Calculated properties

| compound | symmetry | case | method | remark | result |
|---|---|---|---|---|---|
| La6AgIn3Te2Se12 | P3 | - | r2SCANh | - | volume per atom 28.6 Å³ per atom |
| InSeS | P2_1/c | - | r2SCAN+rVV10 | - | E_form -0.52 eV/atom |
| Ca2CuZn3 | R-3m | - | PBEsol | - | resistivity ρ at 300 K 15.3 μΩ cm |
| NaCu2PSe4 | I-42m | - | r2SCAN+D3(BJ) | - | volume per atom 21.9 Å³ per atom |
| 2D heterostructure PtTe2/PtS2 | - | - | r2SCAN+rVV10 with HSE06 band edges | this method failed a lab check: barrier for holes | valence band lineup (bottom layer measured from the top layer) -2.16 eV |
| Li5TiCl8 | Cmmm | - | r2SCAN+U | - | minimum Ti–Cl interatomic distance 2.43 Å; minimum Li–Cl interatomic distance 2.48 Å |
| Cu2CrSe4 | Aem2 | - | r2SCAN+rVV10 | doubtful: it includes the strain energy of another functional's geometry | relative energy vs. I-42m ordering 114.5 meV atom⁻¹ |
| ScCuAu | I4mm | - | r2SCAN | - | real part ε_1 of the complex permittivity for 633 nm light 8.6; ε_2 at 633 nm 14 |
| Zr3In3Al2 | P-62m | - | r2SCAN | - | Im ε_inter at ħω = 3 eV 17; Im ε_inter at ħω = 5 eV 10 |
| C14H10O2N2Cl2 | P-1 | - | r2SCAN+rVV10 | - | electron effective mass at 15° from [01−1] 0.54 m_e; electron effective mass at 22° from [011] 4.3 m_e; conduction-band effective mass 11° off the bc-plane normal 12 m_e |
| Nb2MoCo | P4/mmm | - | SCAN+rVV10 | - | E_form -0.15 eV/atom |
| Pt2Bi3Te | P2_1 | - | r2SCAN+rVV10 | - | (ρλ)_max (worst transport axis) 26.1 ×10⁻¹⁶ Ω m² |
| ZrTa5 | Cmmm | - | r2SCAN | - | C_abs/V of a small sphere in water (400–700 nm) 21 μm²/μm³; C_abs/V of a small sphere in water (700–1350 nm) 3.0 μm²/μm³ |
| Sc2Pt/Si(100) | - | - | r2SCAN | - | interfacial energy σ 0.06 J/m^2 |
| LiLa2SbS5 | Pnma | - | r2SCAN | - | shear modulus G 26 GPa; Young's modulus 68 GPa |
| HfZr3Cu2 | P4mm | - | r2SCAN | - | lowest optical phonon frequency at Γ (imaginary shown as negative) 68.15 1/cm |
| Cs3SmU2S6 | C2/m | - | r2SCAN+rVV10 | - | volume per atom 30.2 Å³ per atom |
| NaLi2CuH4 | I-42m | - | r2SCAN | - | n-type DOS effective mass 0.84 m_e; effective conduction band density of states (300 K) 1.9e+19 cm^-3; E_CB2 − E_CB1 0.21 eV; valence-band hole effective mass 1.0 m_e; valence-band density-of-states effective mass 1.0 m_e; effective valence band density of states (300 K) 2.6e+19 cm^-3 |
| amorphous Hf70Y30 oxide | - | - | r2SCAN+rVV10 | a learned potential made the glass | vibrational specific heat (harmonic, T = 100 K) 0.130 J/g·K; vibrational specific heat (harmonic, T = 150 K) 0.193 J/g·K; vibrational specific heat (harmonic, T = 200 K) 0.241 J/g·K; vibrational specific heat (harmonic, T = 250 K) 0.277 J/g·K; vibrational specific heat (harmonic, T = 300 K) 0.303 J/g·K; vibrational specific heat (harmonic, T = 400 K) 0.335 J/g·K |
| Eu3AlVS7 | P6_3 | - | r2SCAN | - | Eu 5d orbital occupancy per atom 1.6; Eu 4f orbital occupancy per atom 6.6; band center ε_4f − E_F of occupied Eu states -0.68 eV; Al 3p orbital occupancy per atom 1.6; V 3d orbital occupancy per atom 3.6; band center ε_3d − E_F of occupied V states -2.26 eV |
| Ag2CdTiS4 | I-42m | - | r2SCAN | - | theoretical energy gap 1.05 eV |
| GeSbSe | C2/m | - | G₀W₀@r2SCAN (with r2SCAN's spin-orbit coupling added) | - | theoretical lowest direct energy gap at the G0W0 level including spin–orbit interaction 1.23 eV; theoretical E_g,dir − E_g (G0W0+SOC) 0.52 eV |
| ZnIn2TiO6 | R3 | - | r2SCAN | - | Pugh ratio (K/G) 2.27; longitudinal wave velocity 5.69 km s⁻¹; shear-wave speed c_s 3.00 km s⁻¹; Debye sound velocity v_D 3.35 km s⁻¹; T_D 441 K; minimum lattice thermal conductivity 1.3 W/(m K) |
| SnAlSe | P4/nmm | - | r2SCAN | doubtful: it relaxed to a cell whose proportions differ from the given one's by over 8%; without LO-TO splitting | highest optical phonon frequency at Γ 208 1/cm |
| TiAlPt10P2 | I4/mmm | - | MACE-MPA-0 (machine-learned potential) | - | volume per atom 15.3 Å³ per atom |
| Nb2Mo3 | P4/mmm | neutral v_Mo defect (site 2 of 4), 40 atoms per supercell | r2SCAN | - | mean outward NN displacement Δr around the defect -0.019 Å; maximum host-atom displacement Δr_max 0.023 Å |
| Y2InAs | R-3m | - | r2SCAN+rVV10 | - | partial DOS of Y 4d states at E_F per eV and Y atom 0.46; partial DOS of In 5s states at E_F per eV and In atom 0.022; partial DOS of In 5p states at E_F per eV and In atom 0.53; partial DOS of As 4s states at E_F per eV and As atom 0.003; partial DOS of As 4p states at E_F per eV and As atom 0.079 |
| Sc2Te0.312Se2.688 | Fddd | random alloy | HSE06 | - | bandgap calculated with spin–orbit coupling (SOC) 1.06 eV; theoretical direct band gap 1.23 eV; theoretical band gap bowing parameter 0.79 eV; optical bowing coefficient including spin–orbit interaction 0.92 eV |
| glassy Ge19Te37Se44 (at.%) | - | - | r2SCAN with HSE06's shift | a learned potential made the glass | refractive index n at λ = 1550 nm 3.275 |
| Li2AlGaSe4 | Pc | - | PET-OMat-S (machine-learned potential) | - | volume per atom 23.9 Å³ per atom |
| LaMg2 | P6_3/mmc | - | r2SCAN | - | partial DOS of La 5d states at E_F per eV and La atom 1.75; partial DOS of La 4f states at E_F per eV and La atom 0.15 |
| Fe5B3 | I4/mcm | - | PBEsol | - | ρ_a(300 K) 44 μΩ cm; c-axis resistivity at 300 K 48 μΩ cm |